First-principles data

Compound	Space group	System	Functional	Remark	Result
Mg2MnGa3	Cmcm	-	r²SCAN	-	E_hull 0.0 meV atom⁻¹; cohesive energy 2.73 eV atom⁻¹; total DOS at the Fermi energy 0.32 per eV per atom; unrenormalized Sommerfeld coefficient γ0 4.56 mJ/(mol K²); density ρ 5.11 g cm⁻³
NiAu2GeO4	P2/m	-	r²SCAN+U	-	50 K vibrational entropy 17.6 J/(mol K); 100 K vibrational entropy 53.6 J/(mol K); 200 K vibrational entropy 120.8 J/(mol K); 298 K vibrational entropy 177.6 J/(mol K); 600 K vibrational entropy 299.2 J/(mol K); 1000 K vibrational entropy 396.8 J/(mol K)
Sc7Sn	Fm-3m	-	r²SCAN	-	E_hull 96 meV atom⁻¹; cohesive energy 4.09 eV atom⁻¹; total DOS at the Fermi energy 0.71 per eV per atom; unrenormalized Sommerfeld coefficient γ0 13.36 mJ/(mol K²); density ρ 3.73 g cm⁻³; spin-orbit-corrected formation energy per atom -0.159 eV atom⁻¹
non-crystalline Si–Mg–Sr–O (20.9 at.% Si, 12.3 at.% Mg, 6.3 at.% Sr and 60.5 at.% O)	-	-	r²SCAN+rVV10	a learned potential made the glass	S_vib(300 K) 1.97 k_B per atom; zero-point vibrational energy 89.0 meV atom⁻¹
BiMn2PtO8	Cmmm	-	r²SCAN+U	-	E_hull 93 meV atom⁻¹; total DOS at the Fermi energy 0.09 per eV per atom; unrenormalized Sommerfeld coefficient γ0 2.6 mJ/(mol K²); density ρ 8.06 g cm⁻³; spin-orbit-corrected formation energy per atom -1.307 eV atom⁻¹
SrLa2Zn9	R-3m	-	r²SCAN	-	E_hull 65 meV atom⁻¹; cohesive energy 2.19 eV atom⁻¹; total DOS at the Fermi energy 0.52 per eV per atom; unrenormalized Sommerfeld coefficient γ0 14.8 mJ/(mol K²); density ρ 6.71 g cm⁻³
Li2SrSnS4	I-42m	-	r²SCAN	-	heat capacity at 50 K and constant volume 47.2 J/(mol K); heat capacity at 100 K and constant volume 103.2 J/(mol K); heat capacity at 200 K and constant volume 160.0 J/(mol K); heat capacity at 298 K and constant volume 179.2 J/(mol K); heat capacity at 600 K and constant volume 194.4 J/(mol K); heat capacity at 1000 K and constant volume 197.6 J/(mol K)
TaCrB4	P6/mmm	(11-20) slab, film thickness 9.2 Å	PBEsol+DMFT	-	electronic specific-heat coefficient γ 12.840 mJ/(mol K²)